Computed values

When Sr2Pt2GaSn3 (space group Cm) is calculated with r2SCAN meta-GGA, the distance to the convex hull is 28 meV per atom, the cohesive energy per atom is 4.24 eV per atom, the density of states at the Fermi level is 0.36 per eV per atom, the bare Sommerfeld coefficient is 6.72 mJ/(mol K²), the crystallographic density D_x is 8.47 g/cm³ and the formation enthalpy with spin-orbit coupling is -0.776 eV per atom.

We ran r2SCAN meta-GGA on ZnGa6Sn (space group P-1, #2) and found that its distance to the convex hull is 115 meV per atom, its cohesive energy per atom is 2.61 eV per atom, its density of states at the Fermi level is 0.33 per eV per atom, its bare Sommerfeld coefficient is 6.16 mJ/(mol K²), its crystallographic density D_x is 6.50 g/cm³ and its formation enthalpy with spin-orbit coupling is 0.116 eV per atom.

When BeAl2TiO6 (space group Pnma, #62) is calculated with r2SCAN+U, harmonic, at constant volume, the r2SCAN+U harmonic constant-volume heat capacity at 298 K is 158 J/(mol K).

We ran r2SCAN meta-GGA on Sr2IrAl2 (space group R-3m, #166) and found that its distance to the convex hull is 58 meV per atom, its cohesive energy per atom is 4.10 eV per atom, its density of states at the Fermi level is 0.63 per eV per atom, its bare Sommerfeld coefficient is 7.45 mJ/(mol K²), its crystallographic density D_x is 4.58 g/cm³ and its formation enthalpy with spin-orbit coupling is -0.513 eV per atom.

When MgAs2Se4 (space group R-3m, #166) is calculated with r2SCAN+rVV10, the vibrational entropy S_vib at T = 50 K is 36.4 J/(mol K), the vibrational entropy S_vib at T = 100 K is 103.6 J/(mol K), the vibrational entropy S_vib at T = 200 K is 204.4 J/(mol K), the vibrational entropy S_vib at T = 298 K is 269.5 J/(mol K), the vibrational entropy S_vib at T = 600 K is 388.5 J/(mol K) and the vibrational entropy S_vib at T = 1000 K is 477.4 J/(mol K).

When TiS (space group P63/mmc) is calculated with PBEsol+DMFT, the linear specific heat coefficient γ is 4.748 mJ/(mol K²).

When Np5Ge4 (space group P6_3/mcm, #193) is calculated with r2SCAN meta-GGA, the distance to the convex hull is 71 meV per atom, the cohesive energy per atom is 4.75 eV per atom, the density of states at the Fermi level is 1.20 per eV per atom, the bare Sommerfeld coefficient is 25.47 mJ/(mol K²), the crystallographic density D_x is 11.63 g/cm³ and the formation enthalpy with spin-orbit coupling is -0.563 eV per atom.

We ran r2SCAN+rVV10 on La3ZnO (space group Cmcm, #63) and found that its distance to the convex hull is 37 meV per atom, its cohesive energy per atom is 4.80 eV per atom, its density of states at the Fermi level is 0.66 per eV per atom, its bare Sommerfeld coefficient is 7.85 mJ/(mol K²) and its crystallographic density D_x is 6.69 g/cm³.

When Au2SnSb (space group Pmmm, #47) is calculated with r2SCAN meta-GGA, the distance to the convex hull is 30 meV per atom, the cohesive energy per atom is 3.22 eV per atom, the density of states at the Fermi level is 0.44 per eV per atom, the bare Sommerfeld coefficient is 4.12 mJ/(mol K²), the crystallographic density D_x is 11.39 g/cm³ and the formation enthalpy with spin-orbit coupling is -0.056 eV per atom.

When PdPt3Se8 (space group R-3, #148) is calculated with PBEsol+DMFT, the linear specific heat coefficient γ is 14.51 mJ/(mol K²).

We ran r2SCAN+rVV10 on Eu4Sb2O (space group I4/mmm, #139) and found that its distance to the convex hull is 0.0 meV per atom, its cohesive energy per atom is 4.42 eV per atom, its density of states at the Fermi level is 0.08 per eV per atom, its bare Sommerfeld coefficient is 1.26 mJ/(mol K²), its crystallographic density D_x is 7.35 g/cm³ and its formation enthalpy with spin-orbit coupling is -1.847 eV per atom.

When Nb3Te4S2 (space group C2/m, #12) is calculated with r2SCAN+rVV10, the distance to the convex hull is 58 meV per atom, the cohesive energy per atom is 4.81 eV per atom, the density of states at the Fermi level is 0.30 per eV per atom, the bare Sommerfeld coefficient is 6.39 mJ/(mol K²), the crystallographic density D_x is 6.35 g/cm³ and the formation enthalpy with spin-orbit coupling is -0.760 eV per atom.

We ran r2SCAN meta-GGA on Sc2MgNb (space group Cmmm, #65) and found that its distance to the convex hull is 75 meV per atom, its cohesive energy per atom is 4.00 eV per atom, its density of states at the Fermi level is 0.98 per eV per atom, its bare Sommerfeld coefficient is 9.20 mJ/(mol K²) and its crystallographic density D_x is 3.92 g/cm³.

When CuCoS4 (space group P21/c) is calculated with r2SCAN meta-GGA, the distance to the convex hull is 35 meV per atom, the cohesive energy per atom is 3.72 eV per atom, the density of states at the Fermi level is 0.33 per eV per atom, the bare Sommerfeld coefficient is 4.68 mJ/(mol K²) and the crystallographic density D_x is 4.63 g/cm³.

When SrCa2Cr3Ni3P6 (space group F222, #22) (P = 9 GPa) is calculated with PBEsol+DMFT, the linear specific heat coefficient γ is 25.17 mJ/(mol K²).

We ran PET-MAD, harmonic, at constant volume, on a structure that the potential relaxed and DFT didn't on BaSn2O5 (space group Cmmm, #65) and found that its harmonic phonon heat capacity at 298 K calculated with a machine-learned potential is 159.2 J/(mol K).

When Ti4Pt4Sn3Si (space group P-43m) is calculated with PET-OMAD-S (machine-learned potential), the coefficient of linear expansion at 300 K averaged over the three principal axes is 7.694 ×10⁻⁶ K⁻¹, the average Grüneisen parameter at 300 K is 1.661, the isobaric heat capacity C_p at T = 300 K is 281.6 J/(mol K) and the third-law entropy at 298.15 K is 382.7 J/(mol K).

We ran r2SCAN+rVV10 on artroeite (PbAl(OH)2F3) and found that its vibrational entropy S_vib at T = 50 K is 18.0 J/(mol K), its vibrational entropy S_vib at T = 100 K is 49.5 J/(mol K), its vibrational entropy S_vib at T = 200 K is 112.5 J/(mol K), its vibrational entropy S_vib at T = 298 K is 165.6 J/(mol K), its vibrational entropy S_vib at T = 600 K is 283.5 J/(mol K) and its vibrational entropy S_vib at T = 1000 K is 383.4 J/(mol K).

When Sr6Pd2Cu (space group C2/m, #12) is calculated with r2SCAN+rVV10, the distance to the convex hull is 85 meV per atom, the cohesive energy per atom is 2.97 eV per atom, the density of states at the Fermi level is 0.55 per eV per atom, the bare Sommerfeld coefficient is 11.70 mJ/(mol K²) and the crystallographic density D_x is 3.80 g/cm³.

We ran PBEsol+DMFT on Li2MoTe4 (space group I-42m, #121) (P = 3 GPa) and found that its linear specific heat coefficient γ is 0.427 mJ/(mol K²).

When Y2TaIr4Ga3 (space group P-4m2) is calculated with r2SCAN meta-GGA, the distance to the convex hull is 60 meV per atom, the cohesive energy per atom is 6.11 eV per atom, the density of states at the Fermi level is 0.55 per eV per atom, the bare Sommerfeld coefficient is 12.9 mJ/(mol K²), the crystallographic density D_x is 12.04 g/cm³ and the formation enthalpy with spin-orbit coupling is -0.780 eV per atom.

When PbV4O9 (space group P4/n, #85) is calculated with harmonic phonons (r2SCAN+U, with PBEsol+U's Born charges), the first phononic bandgap edge ratio f_upper/f_lower from r2SCAN+U (1 when there is no gap) is 1.39, the r2SCAN+U ZPE is 71.6 meV per atom, the lattice vibrational entropy at 298 K from r²SCAN+U harmonic phonons is 281 J/(mol K) and the r2SCAN+U harmonic constant-volume heat capacity at 298 K is 259 J/(mol K).

When ScMo2Al4 (space group I4/mmm, #139) is calculated with r2SCAN meta-GGA, the distance to the convex hull is 7 meV per atom, the cohesive energy per atom is 4.64 eV per atom, the density of states at the Fermi level is 0.44 per eV per atom, the bare Sommerfeld coefficient is 7.21 mJ/(mol K²) and the crystallographic density D_x is 4.96 g/cm³.

We ran r2SCAN meta-GGA on BaCa2Ti2H14 (space group I4/mmm) and found that its constant-volume heat capacity at 50 K is 32 J/(mol K), its constant-volume heat capacity at 100 K is 76 J/(mol K), its constant-volume heat capacity at 200 K is 129 J/(mol K), its constant-volume heat capacity at 298 K is 188 J/(mol K), its constant-volume heat capacity at 600 K is 336 J/(mol K) and its constant-volume heat capacity at 1000 K is 412 J/(mol K).

We ran r2SCAN meta-GGA on Y2NbPt3Si4 (space group P-4m2, #115) and found that its distance to the convex hull is 65 meV per atom, its cohesive energy per atom is 6.08 eV per atom, its density of states at the Fermi level is 0.33 per eV per atom, its bare Sommerfeld coefficient is 7.9 mJ/(mol K²), its crystallographic density D_x is 9.08 g/cm³ and its formation enthalpy with spin-orbit coupling is -1.035 eV per atom.

When Mg3IrNi2In3 (space group P-62m) is calculated with PBEsol+DMFT, the linear specific heat coefficient γ is 10.170 mJ/(mol K²).

When Sc3In2Se6 (space group C2/m, #12) is calculated with r2SCAN+rVV10, the distance to the convex hull is 70 meV per atom, the cohesive energy per atom is 4.56 eV per atom, the density of states at the Fermi level is 0.30 per eV per atom, the bare Sommerfeld coefficient is 7.8 mJ/(mol K²) and the crystallographic density D_x is 5.02 g/cm³.

We ran r2SCAN meta-GGA on Mg5Ga2Sn (space group I4/mcm, #140) and found that its distance to the convex hull is 60 meV per atom, its cohesive energy per atom is 2.33 eV per atom, its density of states at the Fermi level is 0.37 per eV per atom, its bare Sommerfeld coefficient is 7.04 mJ/(mol K²), its crystallographic density D_x is 3.68 g/cm³ and its formation enthalpy with spin-orbit coupling is -0.139 eV per atom.

When Ba5Pb3 (space group I4/mcm) is calculated with r2SCAN meta-GGA, the distance to the convex hull is 20 meV per atom, the cohesive energy per atom is 3.07 eV per atom, the density of states at the Fermi level is 0.21 per eV per atom, the bare Sommerfeld coefficient is 4.00 mJ/(mol K²), the crystallographic density D_x is 5.99 g/cm³ and the formation enthalpy with spin-orbit coupling is -0.760 eV per atom.

When TiRh2Zn (space group P4/mmm, #123) is calculated with r2SCAN meta-GGA, the distance to the convex hull is 51 meV per atom, the cohesive energy per atom is 5.06 eV per atom, the density of states at the Fermi level is 0.12 per eV per atom, the bare Sommerfeld coefficient is 1.16 mJ/(mol K²) and the crystallographic density D_x is 9.60 g/cm³.

We ran r2SCAN meta-GGA on W5Mo3 (space group P4/mmm, #123) and found that its distance to the convex hull is 4 meV per atom, its cohesive energy per atom is 7.09 eV per atom, its density of states at the Fermi level is 0.45 per eV per atom, its bare Sommerfeld coefficient is 8.40 mJ/(mol K²), its crystallographic density D_x is 15.85 g/cm³ and its formation enthalpy with spin-orbit coupling is 0.005 eV per atom.

We ran r2SCAN meta-GGA on Hf6PdSe2 (space group P-62m, #189) and found that its distance to the convex hull is 156 meV per atom, its cohesive energy per atom is 5.89 eV per atom, its density of states at the Fermi level is 0.47 per eV per atom, its bare Sommerfeld coefficient is 9.90 mJ/(mol K²), its crystallographic density D_x is 12.71 g/cm³ and its formation enthalpy with spin-orbit coupling is -0.636 eV per atom.